Calculations on intermetallic Y₅CoLi₄ (P4/mmm, tetragonal) with PBEsol+DMFT yield a largest lasting moment of a d shell in the paramagnet of 0.646 μB, a largest instantaneous moment of a d shell of 1.546 μB and a mass enhancement of the quasiparticles of 1.246.

Calculations on intermetallic Y₄PdAg₃ (P4/mmm, tetragonal) with DFT-r2SCAN yield an interband ε2 (3 eV) of 5.1 and an interband ε2 (5 eV) of 6.9.

With DFT-r2SCAN, we obtain for the zirconium tin sulfide ZrSnS₂ (P6₃/mmc, hexagonal) a permittivity at 633 nm (ε1) of 1.6 and a permittivity at 633 nm (ε2) of 7.9.

Calculations on intermetallic BaPdSn (P2₁/c, monoclinic) with DFT-HSE06 yield a computed band gap with spin-orbit coupling of 0.00 eV.

With rVV10, we obtain for a nanosheet of Ti₂PSe₂ (R3̄m, rhombohedral) (3 layers) a density of states within about 0.2 eV of the Fermi level of 0.434 states/eV per atom.

Calculations on SrBr₂·6H₂O (P321, trigonal) with r2SCAN+rVV10 yield an energy above hull of 0.0 meV/atom, a cohesive energy of 3.67 eV/atom and a density of 2.52 g/cm³. Experimentally, it has a density of 2.386 g/cm³ (hexagonal, 298 K).

Calculations on CaCoAlSi2 (I-4m2) with DFT-HSE06 yield a density of states within about 0.2 eV of the Fermi level of 0.334 states/eV per atom, a shear modulus (Hill average) of 66.33 GPa, a Young's modulus (Hill average) of 164.8 GPa, an elastic constant C11 of 176.2 GPa, an elastic constant C12 of 59.31 GPa and an elastic constant C13 of 66.44 GPa.

With DFT-PBEsol, we obtain for the vanadium nickel nitride V₃NiN (Pm3̄m, cubic) (remark: without LO-TO splitting) a highest zone-center phonon frequency of 797 cm-1.

Calculations on the potassium lithium silver selenide K₂LiAgSe₂ (Ibam, orthorhombic) with DFT-HSE06 yield a computed least direct gap of 2.33 eV and a computed band gap with spin-orbit coupling of 2.29 eV.

With DFT-r2SCAN, we obtain for Li2CrHfS4 (P2/m) a nearest neighbours (Cr–S) of 2.47 Å, a nearest neighbours (Hf–S) of 2.54 Å and a nearest neighbours (Li–S) of 2.56 Å.

Calculations on intermetallic ZrFe₄Ni (F4̄3m, cubic) with DFT-r2SCAN yield a shear modulus of 74.7 GPa, a Young's modulus of 194 GPa, a Poisson ratio of 0.30, a density of 7.77 g/cm³, a hydrostatic bulk modulus of 158 GPa and a universal anisotropy index of 0.18.

With DFT-r2SCAN, we obtain for intermetallic CaPdPtGa₂ (P4/nmm, tetragonal) an interband ε2 (0.5 eV) of 107, an interband ε2 (0.75 eV) of 71, an interband ε2 (1 eV) of 41, an interband ε2 (1.25 eV) of 29, an interband ε2 (1.5 eV) of 23 and an interband ε2 (2 eV) of 13.

With DFT-r2SCAN, we obtain for the chromium ruthenium silicide Cr₆RuSi (Pm3̄, cubic) a volume of 13 Å³/atom.

Calculations on the cesium magnesium fluoride Cs₄Mg₃F₁₀ (Cmce, orthorhombic) with DFT-r2SCAN yield an electrons per atom (filled shells, Cs 5p) of 5.9, a band centre from the valence band top (filled shells, Cs 5p) of -4.65 eV, an electrons per atom (filled shells, F 2p) of 5.8 and a band centre from the valence band top (filled shells, F 2p) of -1.12 eV.

With r2SCAN+rVV10, we obtain for C₁₇H₁₁CoN₃O₄ (Pc, monoclinic) a mean Bader basin volume (Co) of 9.6 Å³, a mean Bader basin volume (C) of 10.2 Å³, a mean Bader basin volume (O) of 15.6 Å³, a mean Bader basin volume (N) of 13.2 Å³ and a mean Bader basin volume (H) of 5.8 Å³.

Calculations on NaLaP₂O₇ (Pnma, orthorhombic) with r2SCAN shifted to the HSE06 gap yield an onset of direct absorption at 1 per μm of 7.22 eV, a computed onset above band gap of 0.08 eV, an onset of direct absorption at 10 per μm of 7.57 eV, a direct absorption at 589 nm of 0.00 per μm and an efficiency of an ideal solar cell 0.5 μm thick by direct absorption of 0.0 %.

With DFT-r2SCAN, we obtain for intermetallic MgAgGa₂ (I4/mmm, tetragonal) an elastic constant (C11) of 93.8 GPa, an elastic constant (C12) of 63.9 GPa, an elastic constant (C13) of 46.4 GPa, an elastic constant (C33) of 96.8 GPa, an elastic constant (C44) of 9.2 GPa and an elastic constant (C66) of 26.0 GPa.

With DFT-r2SCAN, we obtain for La2PtSn4 (Amm2) an interband ε2 (3 eV) of 15 and an interband ε2 (5 eV) of 9.2.

With r2SCAN+U, we obtain for h-yttrium manganite (P6₃cm, hexagonal) (at 300 K) a median free path (heat carriers) of 87 nm, a median speed (heat carriers) of 3.9 km/s and a median lifetime (heat carriers) of 22 ps.

Calculations on GeBiTe₃ (R3̄, rhombohedral) (+4.5% uniaxial strain along [1-100]) with r2SCAN+D3(BJ) yield an energy relative to the unstrained cell of 8.946 meV/atom and a uniaxial stress, positive in tension of 1.846 GPa.

Calculations on intermetallic Sc₄Rh₅In (P4/mmm, tetragonal) with DFT-r2SCAN yield a formation energy of -1.0 eV/atom.

Calculations on hexagonal NiSb(0001) deposited on rhombohedral Al₆Ge₅(112̄0) with r2SCAN+rVV10 (remark: this method failed a lab check: work of separation) yield a work of separation of 3.18 J/m².

Calculations on ZrNiGe (Pnma) with DFT-r2SCAN yield a shear modulus of 90 GPa and a Young's modulus of 228 GPa.

With SevenNet-l3i5 (machine-learned potential), we obtain for KBa₂SbO₅ (Immm, orthorhombic) (remark: without LO-TO splitting) a highest zone-center phonon frequency of 586 cm-1.